Computed values

Calculations on ordered InP0.75Sb0.25 (I-42m) with LDA yield a heat of formation of -0.17 eV atom⁻¹. Calculations on Y4SnGe3O14 (R-3m) with r²SCAN yield a heat of formation of -2.85 eV atom⁻¹. With r2SCAN+rVV10, we obtain for RbBaAs (F-43m) a heat of formation of -0.90 eV atom⁻¹. With SevenNet-0 (machine-learned potential), we obtain for AlB2N2P (I-4m2) (remark: doubtful: it relaxed to a cell whose proportions differ from the given one's by over 8%) a heat of formation of -0.61 eV atom⁻¹. With r²SCAN, we obtain for KAcO2 (R-3m) a heat of formation of -2.77 eV atom⁻¹. Calculations on CeNi4Zn (P-6m2) with r²SCAN yield a heat of formation of -0.30 eV atom⁻¹. With PBEsol, we obtain for HfMoN2 (P-6m2) a heat of formation of -0.99 eV atom⁻¹. With r2SCAN+rVV10, we obtain for Hg2TeO4 (C2/c) a heat of formation of -0.74 eV atom⁻¹. Calculations on SbCl3 (R3c) with PBE+D3 yield a heat of formation of -0.97 eV atom⁻¹. When SbCl3 (Pnma) is measured, the formation enthalpy is -382.2 kJ/mol (298.15 K). With r2SCANh, we obtain for CsFeO2 (Ima2) a heat of formation of -1.85 eV atom⁻¹. Calculations on Sr3TeO6 (R-3) with r²SCAN yield a heat of formation of -2.54 eV atom⁻¹. Calculations on CsBaAs (F-43m) with r2SCAN+rVV10 yield a heat of formation of -0.84 eV atom⁻¹.